Calculated properties

| formula | space group | functional | remark | result |
|---|---|---|---|---|
| Ta$_3$N$_2$ | R$\bar{3}$c | r²SCAN | - | magnetic moment per formula unit 0.00 μB |
| Mn2RuC6N6 | P-31m | LAK | not the ground state | net moment 10.00 μB per formula unit |
| Cu$_6$CsP$_2$ | I4/mmm | r²SCAN | - | total spin moment 0.00 μB/formula unit |
| Ru$_3$Ti$_2$LiSi$_3$ | Amm2 | PBEsol | - | magnetic moment 0.00 μB/formula unit |
| InLiSe$_2$ | R$\bar{3}$m | r²SCAN+rVV10 | - | total magnetic moment per formula unit 0.00 μB |
| Sc$_3$BiTe$_3$ | P2$_1$/m | r²SCAN | - | magnetic moment 0.00 μB per formula unit |
| ZrHfSb$_2$ | P2$_1$ | r²SCAN | - | net magnetic moment 0.00 μB/formula unit |
| CoRu5Sn6 | C2/m | r²SCAN | another spin order may be lower | net magnetic moment 4.65 μB per formula unit |
| La3CuGa2 | Pnma | r²SCAN | - | net moment 0.2 μB/formula unit |
| BiAg$_2$SbSe$_4$ | Imma | r²SCAN+rVV10 | - | magnetic moment 0.00 μB/formula unit |
| PtPdMn$_2$ | Cmmm | r²SCAN | - | net magnetic moment 0.00 μB per formula unit |
| OsCaNaSiO$_6$ | P2$_1$ | HSE06 | - | net magnetic moment 0.00 μB/formula unit |
| Tl$_2$PoTe$_3$ | C2/m | r²SCAN | - | net moment per formula unit 0.00 μB |
| CdSc2Se4 | Fd-3m | r²SCAN+rVV10 | - | total magnetic moment 0.00 μB per formula unit |
| Hf$_2$CuN$_3$ | R$\bar{3}$m | HSE06 | - | net moment 0.00 μB per formula unit |
| IrCoSr | Imma | r²SCAN | - | total magnetic moment 0.00 μB per formula unit |